Simulation summary

Compound & Symmetry & System & Method & Result \\
\hline
stannite CuGaS$_4$Zn$_2$ & - & temperature: 300 & r²SCAN & κ$_L$ along the highest-κ direction at 300 K (r2SCAN, BTE) 16.79 W/m·K; isotopically pure average lattice thermal conductivity at 300 K (r2SCAN, BTE) 16.42 W/m·K; r2SCAN BTE 4ph share of heat-carrying phonon scattering at T = 300 K 14 %; phonon MFP at 50% of cumulative κ$_L$ at 300 K from the Boltzmann transport equation with r2SCAN 309.4 nm \\
Sr$_2$Zn$_2$As$_3$ (strontium zinc arsenide) & No. 12 & - & r²SCAN & κ$_L$ along the highest-κ direction at 300 K (r2SCAN, BTE) 2.85 W/m·K; phonon MFP at 50% of cumulative κ$_L$ at 300 K from the Boltzmann transport equation with r2SCAN 24.5 nm; isotopically pure average lattice thermal conductivity at 300 K (r2SCAN, BTE) 2.19 W/m·K; r2SCAN BTE 4ph share of heat-carrying phonon scattering at T = 300 K 6 %; fraction of bulk lattice thermal conductivity retained at a grain size of 50 nm at 300 K (r2SCAN) 66 % \\
C$_3$Ca$_3$CoN$_3$ & No. 176 & temperature: 300 & r²SCAN & κ$_L$ along the highest-κ direction at 300 K (r2SCAN, BTE) 3.03 W/m·K; smallest principal value of the lattice thermal conductivity tensor at 300 K from the Boltzmann transport equation with r²SCAN 1.53 W/m·K; κ$_L$,max/κ$_L$,min at 300 K (r2SCAN, BTE) 1.99; isotopically pure average lattice thermal conductivity at 300 K (r2SCAN, BTE) 2.04 W/m·K; mean phonon Γ/ω (r2SCAN, 300 K) 4.5 %; relative coherence contribution to the lattice thermal conductivity at 300 K (r2SCAN) 19 % \\
BiScO$_3$ (bismuth scandium oxide) & No. 161 & - & r²SCAN & κ$_L$ along the highest-κ direction at 300 K (r2SCAN, BTE) 3.54 W/m·K; phonon MFP at 50% of cumulative κ$_L$ at 300 K from the Boltzmann transport equation with r2SCAN 38.3 nm; isotopically pure average lattice thermal conductivity at 300 K (r2SCAN, BTE) 3.41 W/m·K \\
Na$_2$Ca$_5$I$_{12}$ (sodium calcium iodide) & No. 2 & - & r²SCAN & κ$_L$ along the highest-κ direction at 300 K (r2SCAN, BTE) 0.61 W/m·K; phonon MFP at 50% of cumulative κ$_L$ at 300 K from the Boltzmann transport equation with r2SCAN 13.7 nm; isotopically pure average lattice thermal conductivity at 300 K (r2SCAN, BTE) 0.45 W/m·K; r2SCAN BTE 4ph share of heat-carrying phonon scattering at T = 300 K 20 % \\
geikielite (MgO$_3$Ti) & No. 148 & temperature: 300 & r²SCAN & κ$_L$ along the highest-κ direction at 300 K (r2SCAN, BTE) 12.27 W/m·K; isotopically pure average lattice thermal conductivity at 300 K (r2SCAN, BTE) 12.12 W/m·K; r2SCAN BTE 4ph share of heat-carrying phonon scattering at T = 300 K 5 %; phonon MFP at 50% of cumulative κ$_L$ at 300 K from the Boltzmann transport equation with r2SCAN 44.9 nm \\
LaCoN$_3$ (lanthanum cobalt nitride) & No. 12 & temperature: 300, grain: 50 & r²SCAN & κ$_L$ along the highest-κ direction at 300 K (r2SCAN, BTE) 4.47 W/m·K; smallest principal value of the lattice thermal conductivity tensor at 300 K from the Boltzmann transport equation with r²SCAN 2.30 W/m·K; κ$_L$,max/κ$_L$,min at 300 K (r2SCAN, BTE) 1.94; isotopically pure average lattice thermal conductivity at 300 K (r2SCAN, BTE) 3.06 W/m·K; mean relative spectral width of the phonon modes at 300 K from Boltzmann transport theory at the r²SCAN level 3.0 %; proportion of κ$_L$ due to wave-like phonon tunnelling at 300 K (Boltzmann equation, r2SCAN) 6 % \\
K$_4$ZnAs$_2$ (potassium zinc arsenide) & No. 166 & temperature: 300 & r2SCAN+rVV10 & κ$_L$ along the highest-κ direction at 300 K (r2SCAN, BTE) 1.44 W/m·K; smallest principal value of the lattice thermal conductivity tensor at 300 K from the Boltzmann transport equation with r²SCAN 1.15 W/m·K; κ$_L$,max/κ$_L$,min at 300 K (r2SCAN, BTE) 1.25; isotopically pure average lattice thermal conductivity at 300 K (r2SCAN, BTE) 1.35 W/m·K; mean relative spectral width of the phonon modes at 300 K from Boltzmann transport theory at the r²SCAN level 3.5 %; phonon MFP at 50% of cumulative κ$_L$ at 300 K from the Boltzmann transport equation with r2SCAN 14.0 nm \\
Sr2LaTaO6 & P21/c & temperature: 300 & r²SCAN & κ$_L$ along the highest-κ direction at 300 K (r2SCAN, BTE) 1.94 W/m·K; isotopically pure average lattice thermal conductivity at 300 K (r2SCAN, BTE) 1.79 W/m·K; r2SCAN BTE 4ph share of heat-carrying phonon scattering at T = 300 K 18 %; phonon MFP at 50% of cumulative κ$_L$ at 300 K from the Boltzmann transport equation with r2SCAN 12.7 nm \\
BaZr(BO3)2 & R-3 & temperature: 300 & r²SCAN & κ$_L$ along the highest-κ direction at 300 K (r2SCAN, BTE) 2.54 W/m·K; smallest principal value of the lattice thermal conductivity tensor at 300 K from the Boltzmann transport equation with r²SCAN 1.24 W/m·K; κ$_L$,max/κ$_L$,min at 300 K (r2SCAN, BTE) 2.05; isotopically pure average lattice thermal conductivity at 300 K (r2SCAN, BTE) 2.14 W/m·K; mean relative spectral width of the phonon modes at 300 K from Boltzmann transport theory at the r²SCAN level 5.3 % \\
Ba$_5$Zr$_2$O$_9$ (barium zirconium oxide) & No. 13 & temperature: 300 & r²SCAN & κ$_L$ along the highest-κ direction at 300 K (r2SCAN, BTE) 1.72 W/m·K; isotopically pure average lattice thermal conductivity at 300 K (r2SCAN, BTE) 1.34 W/m·K; r2SCAN BTE 4ph share of heat-carrying phonon scattering at T = 300 K 11 %; phonon MFP at 50% of cumulative κ$_L$ at 300 K from the Boltzmann transport equation with r2SCAN 5.2 nm \\
NaLaSe2 & R-3m & temperature: 300 & r2SCAN+rVV10 & κ$_L$ along the highest-κ direction at 300 K (r2SCAN, BTE) 4.31 W/m·K; isotopically pure average lattice thermal conductivity at 300 K (r2SCAN, BTE) 3.46 W/m·K; r2SCAN BTE 4ph share of heat-carrying phonon scattering at T = 300 K 13 %; phonon MFP at 50% of cumulative κ$_L$ at 300 K from the Boltzmann transport equation with r2SCAN 19.4 nm \\
Dy$_2$O$_6$S & No. 15 & - & r²SCAN & κ$_L$ along the highest-κ direction at 300 K (r2SCAN, BTE) 5.33 W/m·K; phonon MFP at 50% of cumulative κ$_L$ at 300 K from the Boltzmann transport equation with r2SCAN 10.6 nm; isotopically pure average lattice thermal conductivity at 300 K (r2SCAN, BTE) 4.18 W/m·K; r2SCAN BTE 4ph share of heat-carrying phonon scattering at T = 300 K 9 % \\
LiReN$_2$ (lithium rhenium nitride) & No. 160 & temperature: 300 & r²SCAN & κ$_L$ along the highest-κ direction at 300 K (r2SCAN, BTE) 85.68 W/m·K; lattice thermal conductivity along the least conductive direction at 300 K (r2SCAN) 14.38 W/m·K; lattice thermal conductivity anisotropy κ$_{max}$/κ$_{min}$ at 300 K (r2SCAN) 6.0; isotopically pure average lattice thermal conductivity at 300 K (r2SCAN, BTE) 63.70 W/m·K; mean phonon Γ/ω (r2SCAN, 300 K) 1.1 %; proportion of κ$_L$ due to wave-like phonon tunnelling at 300 K (Boltzmann equation, r2SCAN) 0.0 % \\
RbZnAlP2 & P63mc & temperature: 300 & r²SCAN & κ$_L$ along the highest-κ direction at 300 K (r2SCAN, BTE) 7.37 W/m·K; lattice thermal conductivity along the least conductive direction at 300 K (r2SCAN) 1.88 W/m·K; lattice thermal conductivity anisotropy κ$_{max}$/κ$_{min}$ at 300 K (r2SCAN) 3.9; isotopically pure average lattice thermal conductivity at 300 K (r2SCAN, BTE) 5.62 W/m·K; mean phonon Γ/ω (r2SCAN, 300 K) 1.6 %; r2SCAN BTE 4ph share of heat-carrying phonon scattering at T = 300 K 10 % \\
pyrochlore Nd$_2$O$_7$Pb$_2$ & - & temperature: 300 & r²SCAN & κ$_L$ along the highest-κ direction at 300 K (r2SCAN, BTE) 6.40 W/m·K; isotopically pure average lattice thermal conductivity at 300 K (r2SCAN, BTE) 6.42 W/m·K; r2SCAN BTE 4ph share of heat-carrying phonon scattering at T = 300 K 6 %; phonon MFP at 50% of cumulative κ$_L$ at 300 K from the Boltzmann transport equation with r2SCAN 77.9 nm \\
YScS3 & Pnma & temperature: 300 & r²SCAN & κ$_L$ along the highest-κ direction at 300 K (r2SCAN, BTE) 2.28 W/m·K; isotopically pure average lattice thermal conductivity at 300 K (r2SCAN, BTE) 2.07 W/m·K; r2SCAN BTE 4ph share of heat-carrying phonon scattering at T = 300 K 17 %; phonon MFP at 50% of cumulative κ$_L$ at 300 K from the Boltzmann transport equation with r2SCAN 7.8 nm \\
CsZnSb$_2$ (cesium zinc antimonide) & No. 14 & temperature: 300 & r²SCAN & κ$_L$ along the highest-κ direction at 300 K (r2SCAN, BTE) 0.56 W/m·K; isotopically pure average lattice thermal conductivity at 300 K (r2SCAN, BTE) 0.40 W/m·K; mean phonon Γ/ω (r2SCAN, 300 K) 3.4 %; relative coherence contribution to the lattice thermal conductivity at 300 K (r2SCAN) 20 %; r2SCAN BTE 4ph share of heat-carrying phonon scattering at T = 300 K 17 %; phonon MFP at 50% of cumulative κ$_L$ at 300 K from the Boltzmann transport equation with r2SCAN 10.2 nm \\
Be$_2$ThSe$_4$ (beryllium thorium selenide) & No. 66 & temperature: 300, grain: 50 & r²SCAN & κ$_L$ along the highest-κ direction at 300 K (r2SCAN, BTE) 5.00 W/m·K; smallest principal value of the lattice thermal conductivity tensor at 300 K from the Boltzmann transport equation with r²SCAN 4.10 W/m·K; κ$_L$,max/κ$_L$,min at 300 K (r2SCAN, BTE) 1.22; isotopically pure average lattice thermal conductivity at 300 K (r2SCAN, BTE) 4.54 W/m·K; mean relative spectral width of the phonon modes at 300 K from Boltzmann transport theory at the r²SCAN level 1.0 %; proportion of κ$_L$ due to wave-like phonon tunnelling at 300 K (Boltzmann equation, r2SCAN) 3 % \\
AsRuTe & No. 14 & temperature: 300 & r²SCAN & κ$_L$ along the highest-κ direction at 300 K (r2SCAN, BTE) 23.33 W/m·K; smallest principal value of the lattice thermal conductivity tensor at 300 K from the Boltzmann transport equation with r²SCAN 20.18 W/m·K; κ$_L$,max/κ$_L$,min at 300 K (r2SCAN, BTE) 1.16; isotopically pure average lattice thermal conductivity at 300 K (r2SCAN, BTE) 24.07 W/m·K; mean relative spectral width of the phonon modes at 300 K from Boltzmann transport theory at the r²SCAN level 0.2 %; proportion of κ$_L$ due to wave-like phonon tunnelling at 300 K (Boltzmann equation, r2SCAN) 0.0 % \\
B$_2$NaO$_6$Sb & No. 148 & temperature: 300 & r²SCAN & κ$_L$ along the highest-κ direction at 300 K (r2SCAN, BTE) 16.57 W/m·K; lattice thermal conductivity along the least conductive direction at 300 K (r2SCAN) 2.83 W/m·K; lattice thermal conductivity anisotropy κ$_{max}$/κ$_{min}$ at 300 K (r2SCAN) 5.8; isotopically pure average lattice thermal conductivity at 300 K (r2SCAN, BTE) 12.11 W/m·K; mean relative spectral width of the phonon modes at 300 K from Boltzmann transport theory at the r²SCAN level 1.3 %; proportion of κ$_L$ due to wave-like phonon tunnelling at 300 K (Boltzmann equation, r2SCAN) 2 % \\
CsPdTe$_2$ (cesium palladium telluride) & No. 64 & temperature: 300 & r2SCAN+rVV10 & κ$_L$ along the highest-κ direction at 300 K (r2SCAN, BTE) 0.42 W/m·K; isotopically pure average lattice thermal conductivity at 300 K (r2SCAN, BTE) 0.35 W/m·K; r2SCAN BTE 4ph share of heat-carrying phonon scattering at T = 300 K 13 %; phonon MFP at 50% of cumulative κ$_L$ at 300 K from the Boltzmann transport equation with r2SCAN 10.3 nm; lattice thermal conductivity along the a axis at 300 K from the Boltzmann transport equation with r2SCAN 0.23 W/m·K; lattice thermal cond. κ$_{latt}$ ∥ b (T = 300 K, r2SCAN, Boltzmann eq.) 0.40 W/m·K \\
PtSe$_2$ (platinum selenide) & No. 227 & temperature: 300 & r²SCAN & κ$_L$ along the highest-κ direction at 300 K (r2SCAN, BTE) 24.88 W/m·K; smallest principal value of the lattice thermal conductivity tensor at 300 K from the Boltzmann transport equation with r²SCAN 24.88 W/m·K; κ$_L$,max/κ$_L$,min at 300 K (r2SCAN, BTE) 1.00; isotopically pure average lattice thermal conductivity at 300 K (r2SCAN, BTE) 25.62 W/m·K; mean relative spectral width of the phonon modes at 300 K from Boltzmann transport theory at the r²SCAN level 0.3 %; proportion of κ$_L$ due to wave-like phonon tunnelling at 300 K (Boltzmann equation, r2SCAN) 1 % \\
KLiO (potassium lithium oxide) & No. 129 & temperature: 300 & r²SCAN & κ$_L$ along the highest-κ direction at 300 K (r2SCAN, BTE) 4.50 W/m·K; smallest principal value of the lattice thermal conductivity tensor at 300 K from the Boltzmann transport equation with r²SCAN 2.10 W/m·K; κ$_L$,max/κ$_L$,min at 300 K (r2SCAN, BTE) 2.14; isotopically pure average lattice thermal conductivity at 300 K (r2SCAN, BTE) 3.73 W/m·K; mean relative spectral width of the phonon modes at 300 K from Boltzmann transport theory at the r²SCAN level 4.9 %; phonon MFP at 50% of cumulative κ$_L$ at 300 K from the Boltzmann transport equation with r2SCAN 5.7 nm \\